- C₈H₄BrNO₃ (Pna2₁): r2SCAN+rVV10 electric field gradient (EFG) V_zz at nitrogen nuclei -6.84 ×10²¹ V/m², η_Q(N) 0.47, absolute value of eQV_zz/h at the nitrogen nucleus 3.38 MHz, frequency of the uppermost N NQR line 2.93 MHz, electric field gradient (EFG) V_zz at bromine nuclei 75.9 ×10²¹ V/m², η_Q(Br) 0.12
- Sr2MnCu3Ge4 (P-4m2): r2SCAN electric field gradient (EFG) V_zz at strontium nuclei 1.96 ×10²¹ V/m², η_Q(Sr) 0.32, absolute value of eQV_zz/h at the strontium nucleus 14.4 MHz, frequency of the uppermost Sr NQR line 2.38 MHz, electric field gradient (EFG) V_zz at manganese nuclei 0.81 ×10²¹ V/m², η_Q(Mn) 0.00
- KLaP₂S₆ (P2₁/c): r2SCAN electric field gradient (EFG) V_zz at potassium nuclei 0.73 ×10²¹ V/m², η_Q(K) 0.47, absolute value of eQV_zz/h at the potassium nucleus 1.06 MHz, frequency of the uppermost K NQR line 0.550 MHz, electric field gradient (EFG) V_zz at lanthanum nuclei 3.73 ×10²¹ V/m², η_Q(La) 0.35
- C₈H₁₂BiCu₂I₅N₄ (P1̄): r2SCAN+rVV10 electric field gradient (EFG) V_zz at bismuth nuclei 5.42 ×10²¹ V/m², η_Q(Bi) 0.47, absolute value of eQV_zz/h at the bismuth nucleus 55.4 MHz, frequency of the uppermost Bi NQR line 9.06 MHz
- Ca₂YBiO₆ (R3̄): r2SCAN electric field gradient (EFG) V_zz at calcium nuclei 4.34 ×10²¹ V/m², η_Q(Ca) 0.00, absolute value of eQV_zz/h at the calcium nucleus 4.29 MHz, frequency of the uppermost Ca NQR line 0.918 MHz, electric field gradient (EFG) V_zz at yttrium nuclei 5.72 ×10²¹ V/m², η_Q(Y) 0.00
- AgVO₂(SeO₃) (Pbcm): r2SCAN electric field gradient (EFG) V_zz at selenium nuclei -33.8 ×10²¹ V/m², η_Q(Se) 0.17
- ScMgSn3 (Pbcm): r2SCAN electric field gradient (EFG) V_zz at scandium nuclei 0.50 ×10²¹ V/m², η_Q(Sc) 0.71, absolute value of eQV_zz/h at the scandium nucleus 2.68 MHz, frequency of the uppermost Sc NQR line 0.544 MHz, electric field gradient (EFG) V_zz at magnesium nuclei 0.79 ×10²¹ V/m², η_Q(Mg) 0.03
- Fe₂CoPd₃ (Cmmm): r2SCAN electric field gradient (EFG) V_zz at iron nuclei -0.40 ×10²¹ V/m², η_Q(Fe) 0.91, electric field gradient (EFG) V_zz at cobalt nuclei -3.00 ×10²¹ V/m², η_Q(Co) 0.77, absolute value of eQV_zz/h at the cobalt nucleus 30.5 MHz, frequency of the uppermost Co NQR line 6.12 MHz
- RbKHg₂As₂ (P3̄m1): r2SCAN+rVV10 electric field gradient (EFG) V_zz at rubidium nuclei -2.19 ×10²¹ V/m², η_Q(Rb) 0.00, absolute value of eQV_zz/h at the rubidium nucleus 7.08 MHz, frequency of the uppermost Rb NQR line 3.54 MHz, electric field gradient (EFG) V_zz at potassium nuclei -0.37 ×10²¹ V/m², η_Q(K) 0.00
- UIBr₂ (Cmcm): r2SCAN+rVV10 electric field gradient (EFG) V_zz at iodine nuclei -20.8 ×10²¹ V/m², η_Q(I) 0.42, absolute value of eQV_zz/h at the iodine nucleus 346 MHz, frequency of the uppermost I NQR line 101 MHz, electric field gradient (EFG) V_zz at bromine nuclei -8.44 ×10²¹ V/m², η_Q(Br) 0.56
- CaRhIrP₂ (C2/m): r2SCAN electric field gradient (EFG) V_zz at calcium nuclei -1.06 ×10²¹ V/m², η_Q(Ca) 0.55, absolute value of eQV_zz/h at the calcium nucleus 1.05 MHz, frequency of the uppermost Ca NQR line 0.217 MHz, electric field gradient (EFG) V_zz at rhodium nuclei 5.88 ×10²¹ V/m²
- Tl₃YSn₂Se₆ (C2/m): r2SCAN+rVV10 electric field gradient (EFG) V_zz at yttrium nuclei 1.57 ×10²¹ V/m², η_Q(Y) 0.69, electric field gradient (EFG) V_zz at tin nuclei 0.20 ×10²¹ V/m², η_Q(Sn) 0.24
- Cs2BaTa2O7 (I4/mmm): r2SCAN electric field gradient (EFG) V_zz at cesium nuclei 7.73 ×10²¹ V/m², η_Q(Cs) 0.00, absolute value of eQV_zz/h at the cesium nucleus 0.641 MHz, frequency of the uppermost Cs NQR line 0.137 MHz, electric field gradient (EFG) V_zz at barium nuclei 1.25 ×10²¹ V/m², η_Q(Ba) 0.00
- Cs2Sc2NpTe6 (C2/m): r2SCAN+rVV10 electric field gradient (EFG) V_zz at cesium nuclei -9.68 ×10²¹ V/m², η_Q(Cs) 0.08, absolute value of eQV_zz/h at the cesium nucleus 0.803 MHz, frequency of the uppermost Cs NQR line 0.172 MHz, electric field gradient (EFG) V_zz at scandium nuclei -0.34 ×10²¹ V/m², η_Q(Sc) 0.03
- niobium pentafluoride (NbF₅) (Pnma): r2SCAN+rVV10 electric field gradient (EFG) V_zz at niobium nuclei -11.4 ×10²¹ V/m², η_Q(Nb) 0.34, absolute value of eQV_zz/h at the niobium nucleus 88.0 MHz, frequency of the uppermost Nb NQR line 14.5 MHz
- K₂SrThTe₄ (P2/m): r2SCAN+rVV10 electric field gradient (EFG) V_zz at strontium nuclei 1.70 ×10²¹ V/m², η_Q(Sr) 0.36, absolute value of eQV_zz/h at the strontium nucleus 12.5 MHz, frequency of the uppermost Sr NQR line 2.07 MHz, electric field gradient (EFG) V_zz at thorium nuclei -14.1 ×10²¹ V/m², η_Q(Th) 0.57
- W₂Cr (I4/mmm): r2SCAN electric field gradient (EFG) V_zz at tungsten nuclei 0.05 ×10²¹ V/m², η_Q(W) 0.00, electric field gradient (EFG) V_zz at chromium nuclei -0.17 ×10²¹ V/m², η_Q(Cr) 0.00, absolute value of eQV_zz/h at the chromium nucleus 0.634 MHz, frequency of the uppermost Cr NQR line 0.317 MHz
- EuNi₂Si₂ (I4/mmm): r2SCAN electric field gradient (EFG) V_zz at europium nuclei -2.61 ×10²¹ V/m², η_Q(Eu) 0.06, absolute value of eQV_zz/h at the europium nucleus 57.0 MHz, frequency of the uppermost Eu NQR line 17.1 MHz, electric field gradient (EFG) V_zz at nickel nuclei -0.56 ×10²¹ V/m², η_Q(Ni) 0.09
- Ti₂MoGa (P4/mmm): r2SCAN electric field gradient (EFG) V_zz at titanium nuclei 0.01 ×10²¹ V/m², electric field gradient (EFG) V_zz at molybdenum nuclei 7.98 ×10²¹ V/m², η_Q(Mo) 0.00, absolute value of eQV_zz/h at the molybdenum nucleus 4.25 MHz, frequency of the uppermost Mo NQR line 1.27 MHz, electric field gradient (EFG) V_zz at gallium nuclei -5.11 ×10²¹ V/m²
- C₁₃H₆Br₂ClN₂O₃Re (P1̄): r2SCAN+rVV10 electric field gradient (EFG) V_zz at rhenium nuclei 12.1 ×10²¹ V/m², η_Q(Re) 0.53, absolute value of eQV_zz/h at the rhenium nucleus 569 MHz, frequency of the uppermost Re NQR line 163 MHz, electric field gradient (EFG) V_zz at chlorine nuclei 13.1 ×10²¹ V/m², η_Q(Cl) 0.09
- Rb2YAcSe4 (P2/m): r2SCAN+rVV10 electric field gradient (EFG) V_zz at yttrium nuclei 2.09 ×10²¹ V/m², η_Q(Y) 0.17, electric field gradient (EFG) V_zz at actinium nuclei 12.8 ×10²¹ V/m², η_Q(Ac) 0.69
- C₆H₇IN₂S (P1̄): r2SCAN+rVV10 electric field gradient (EFG) V_zz at sulfur nuclei -18.9 ×10²¹ V/m², η_Q(S) 0.93, absolute value of eQV_zz/h at the sulfur nucleus 31.7 MHz, frequency of the uppermost S NQR line 18.0 MHz, electric field gradient (EFG) V_zz at iodine nuclei 5.33 ×10²¹ V/m², η_Q(I) 0.97
- BaSr₂As (R3m): r2SCAN+rVV10 electric field gradient (EFG) V_zz at barium nuclei 2.02 ×10²¹ V/m², η_Q(Ba) 0.00, absolute value of eQV_zz/h at the barium nucleus 11.5 MHz, frequency of the uppermost Ba NQR line 5.77 MHz, electric field gradient (EFG) V_zz at arsenic nuclei 7.31 ×10²¹ V/m², η_Q(As) 0.00
- Ca₆IrAu (P3̄1c): r2SCAN electric field gradient (EFG) V_zz at calcium nuclei -3.41 ×10²¹ V/m², η_Q(Ca) 0.25, absolute value of eQV_zz/h at the calcium nucleus 3.37 MHz, frequency of the uppermost Ca NQR line 0.717 MHz
- Rb₂NaMgF₆ (Fm3̄m): r2SCAN electric field gradient (EFG) V_zz at rubidium nuclei 0.00 ×10²¹ V/m², electric field gradient (EFG) V_zz at sodium nuclei 0.00 ×10²¹ V/m², electric field gradient (EFG) V_zz at magnesium nuclei 0.00 ×10²¹ V/m², electric field gradient (EFG) V_zz at fluorine nuclei -2.15 ×10²¹ V/m², η_Q(F) 0.00
- CaBePu2N4 (Cmcm): r2SCAN electric field gradient (EFG) V_zz at calcium nuclei 1.02 ×10²¹ V/m², η_Q(Ca) 0.69, absolute value of eQV_zz/h at the calcium nucleus 1.01 MHz, frequency of the uppermost Ca NQR line 0.205 MHz, electric field gradient (EFG) V_zz at beryllium nuclei -0.72 ×10²¹ V/m², η_Q(Be) 0.39
- CaLa₃Al₈ (P3m1): r2SCAN electric field gradient (EFG) V_zz at calcium nuclei 0.06 ×10²¹ V/m², η_Q(Ca) 0.00, absolute value of eQV_zz/h at the calcium nucleus 0.061 MHz, frequency of the uppermost Ca NQR line 0.013 MHz
- Ba₂Pt₄Sn₃As (P4̄m2): r2SCAN electric field gradient (EFG) V_zz at barium nuclei -1.59 ×10²¹ V/m², η_Q(Ba) 0.68, absolute value of eQV_zz/h at the barium nucleus 9.07 MHz, frequency of the uppermost Ba NQR line 4.87 MHz, electric field gradient (EFG) V_zz at arsenic nuclei -9.56 ×10²¹ V/m², η_Q(As) 0.00
- SrCr10O15 (Cmce): r2SCAN+U electric field gradient (EFG) V_zz at strontium nuclei -9.25 ×10²¹ V/m², η_Q(Sr) 0.30, absolute value of eQV_zz/h at the strontium nucleus 68.2 MHz, frequency of the uppermost Sr NQR line 11.3 MHz
- FeCo5 (P-3m1): r2SCAN electric field gradient (EFG) V_zz at iron nuclei 0.73 ×10²¹ V/m², η_Q(Fe) 0.00
- TiIr5Al4 (P4/mmm): r2SCAN electric field gradient (EFG) V_zz at titanium nuclei -0.58 ×10²¹ V/m², η_Q(Ti) 0.00, absolute value of eQV_zz/h at the titanium nucleus 3.49 MHz, frequency of the uppermost Ti NQR line 0.747 MHz
- Bi₂CuTiS₅ (Cmc2₁): r2SCAN+rVV10 electric field gradient (EFG) V_zz at copper nuclei 4.83 ×10²¹ V/m², η_Q(Cu) 0.27, absolute value of eQV_zz/h at the copper nucleus 25.7 MHz, frequency of the uppermost Cu NQR line 13.0 MHz, electric field gradient (EFG) V_zz at titanium nuclei -1.49 ×10²¹ V/m², η_Q(Ti) 0.44